Computed values

Calculations on HgIr2O6 in C2/m with r2SCAN yield a nearest neighbours (Ir–O) of 1.93 Å and a nearest neighbours (Hg–O) of 2.23 Å.

With r2SCAN, we obtain for Ga3 Mg1 Rh4 Sr2 in #115 a states at the Fermi level of 0.34 per eV per atom.

Calculations on Mn1 Na1 Se4 U1 in #74 with r2SCAN+rVV10 yield a sizes of spin moments (with spin-orbit coupling, Mn) of 4.19 μB, a sizes of spin moments (with spin-orbit coupling, U) of 1.57 μB and a net spin moment (with spin-orbit coupling) of 5.93 μB per formula unit.

Calculations on Fm-3m MgS(100) on P42/mnm SnO2(100) with r2SCAN+rVV10 yield a work of separation of 0.52 J/m², a shortest distance across of 2.12 Å and an interface dipole of -0.54 eV.

With PBEsol, we obtain for Au1 Eu1 P1 in #194 a plasma energy (carriers by spin, majority) of 1.5 eV, a states at Fermi level (carriers by spin, majority) of 0.31 per eV per atom, an electron phonon coupling lambda (carriers by spin, majority) of 0.17, a transport electron phonon coupling (carriers by spin, majority) of 0.19, a plasma energy (carriers by spin, minority) of 0.70 eV and a states at Fermi level (carriers by spin, minority) of 0.011 per eV per atom.

With r2SCAN, we obtain for Cr3S4-type FeTi$_2$S$_4$ in #12 an electrons per atom (filled shells, Fe 3d) of 6.5, a band centre from the Fermi level (filled shells, Fe 3d) of -2.99 eV, an electrons per atom (filled shells, Ti 3d) of 2.8, a band centre from the Fermi level (filled shells, Ti 3d) of -3.24 eV, an electrons per atom (filled shells, S 3p) of 4.7 and a band centre from the Fermi level (filled shells, S 3p) of -4.32 eV.

With r2SCAN, we obtain for a neutral Nb monovacancy (V$_{Nb}$) in Nb1 Pt2 Zn1 in #139 a change of the net moment by a vacancy of -1.95 μB.

Calculations on Pd substituting for Rh (site 2 of 2) in La8Rh5Ag in I-4 (1 in 10) with r2SCAN+SOC (remark: doubtful: it includes the strain energy of another functional's geometry) yield a substitution energy of 0.06 eV.

With vdW-DF2, we obtain for As1 Bi1 Ru1 in #14 a density of states within about 0.4 eV of the Fermi level of 0.674 states/eV per atom.

Calculations on an O-on-Sb substitution (O$_{Sb}$) in ordered In$_{0.75}$Al$_{0.25}$Sb in #215 (optimal growth conditions for forming the defect) with r2SCAN+rVV10 with HSE06 band edges yield a formation energy with Fermi level at valence band top (charge +1) of 3.88 eV, a formation energy with Fermi level at valence band top (charge 0) of 4.31 eV, a formation energy with Fermi level at valence band top (charge -1) of 4.38 eV, a formation energy with Fermi level at valence band top (charge -2) of 5.58 eV and a formation energy with Fermi level at valence band top (charge -3) of 6.85 eV.

Calculations on Rb3AuPo in P63/m with r2SCAN+rVV10 yield a colour CIELAB (L*) of 42, a colour CIELAB (a*) of 1, a colour CIELAB (b*) of -8 and a colour CIELAB (C*) of 8.

Calculations on CaPtTeO6 in P312 with r2SCAN (remark: signs depend on the cell's orientation) yield a second-harmonic coefficient (d22) of 2.07 pm/V.

Calculations on Hf1 Rh1 Si1 in #62 with r2SCAN (remark: metallic, and in good metals electrons carry most of the heat) yield a bulk over shear modulus of 1.88, a longitudinal sound speed of 5.63 km/s, a transverse sound speed of 3.14 km/s, a mean sound speed of 3.49 km/s, a Debye temperature of 416 K and a minimum lattice thermal conductivity of 1.1 W/(m K).

With r2SCAN+rVV10, we obtain for cubic strontium fluoride (111) grown on trigonal BaMg$_2$Bi$_2$(0001) a work of separation of 0.693 J/m², a shortest distance across of 1.96 Å and an interface dipole of -1.07 eV.

With r2SCAN, we obtain for Ag1 Au1 Zn3 in #62 a field gradient Vzz (Ag) of -2.39 ×10²¹ V/m² and a field gradient's asymmetry (Ag) of 0.91.

With PET-OMAD-S (machine-learned potential), we obtain for AlNi2 in I4/mmm a volume of 11.2 Å³ per atom.

With r2SCAN, we obtain for O4 Rh2 Tl1 in #59 a calculated band gap of 0.00 eV.

With r2SCAN+rVV10, we obtain for Pu1 S3 in #11 a formation energy of -1.39 eV per atom.

With r2SCAN+U, we obtain for Ruddlesden-Popper Ca$_2$MnO$_4$ in #142 a mean electron effective mass of 0.46 electron masses.

Calculations on a tetragonal Hf$_2$Ge(101) contact on cubic gallium phosphide (110) with r2SCAN+rVV10 with HSE06 band edges (remark: this method failed a lab check: a barrier's change between two metals on one substrate) yield an electron barrier of 1.30 eV and a hole barrier of 0.912 eV.

Calculations on F-43m NiMnSb(111) on Fm-3m SrF2(111) with r2SCAN+rVV10 (remark: this method failed a lab check: work of separation) yield a work of separation of 1.15 J/m².

Calculations on C2 Mo1 Sc1 in #166 with r2SCAN yield a bulk modulus of 257 GPa.

With WC, we obtain for Co4 Ga6 Ni1 Pt1 in #139 a density of states within about 0.4 eV of the Fermi level of 0.448 states/eV per atom.

Calculations on ZnTe in P6422 (+4.5% shear strain between [0001] and [1-100]) with r2SCAN yield a lowest optical phonon at the zone centre (negative if imaginary) of 51.45 cm⁻¹.